First-principles data

| Crystal | Space group | Method | C13 [GPa] | C33 [GPa] | C44 [GPa] | Largest on-site spin moment [Bohr magnetons] | ν_VRH | Longitudinal sound speed in the polycrystalline material [km s⁻¹] |
|---|---|---|---|---|---|---|---|---|
| VNi5As | P4/mmm | LDA | 188.8 | 265.2 | 80.53 | 0.282 | 0.362 | 5.910 |